r2SCAN run on Co₂VTa [P4/mmm] finished: distance to the convex hull = 31 meV/atom, energy of cohesion = 5.68 eV atom⁻¹, density of states at the Fermi level = 0.47 per eV per atom, γ_bare = 4.44 mJ/(mol K²), mass density = 10.91 g cm⁻³, formation enthalpy with spin-orbit coupling = -0.167 eV atom⁻¹
PBEsol+DMFT run on SrNi2Ge2 [Fmmm] finished: γ = 8.515 mJ/(mol K²)
r2SCAN run on In₇Sr₁₁ [Fm3̄m] finished: distance to the convex hull = 11 meV/atom, energy of cohesion = 2.49 eV atom⁻¹, density of states at the Fermi level = 0.36 per eV per atom, γ_bare = 15.5 mJ/(mol K²), mass density = 4.15 g cm⁻³
PBEsol+DMFT run on TlRhFeHf [F4̄3m] finished: γ = 3.256 mJ/(mol K²)